DFT results

Sb4 Te3 (space group R-3m, no. 166), hole carriers by r2SCAN + spin-orbit coupling (remark: The undoped crystal's own electrons and holes change the coefficient by 10 μV/K or more up to 10²⁰ per cm³ at 300 K, up to 10²⁰ at 600 K and up to 10²⁰ at 900 K, and the second set's often at heavier doping and lower temperature too. Those values, of which some even have their sign reversed, hang on the overlap, and on giving electrons and holes the same relaxation time. r2SCAN can close a real gap. HSE06 gives these bands no gap) -> Seebeck coefficient at 600 K (doping 1e+20 per cm³) 62 μV/K
Al3 Rh2 Y1 (space group P6/mmm, no. 191) by DFT (r2SCAN) -> interband ε2 (3 eV) 6.1, interband ε2 (5 eV) 8.3